Computed values

Within r²SCAN, huntite-type YGa₃B₄O₁₂ (at T = 300 K) is found to have a heat-carrier mean free path (median) of 11 nm, a median group velocity of heat-carrying phonons of 3.1 km/s and a median relaxation time τ of the heat carriers of 3.4 ps.